crystal; case; theory; remark; theoretical optical gap [eV]; observed
bixbyite-type dithulium trisulfide; on the r2SCAN structure; G0W0 and the Wannier-Mott model, for the lowest exciton, which may be dark or indirect; "with the binding by the Wannier–Mott model; 4f levels left out"; 3.72; Tm2S3 (cubic): band gap 2.43 eV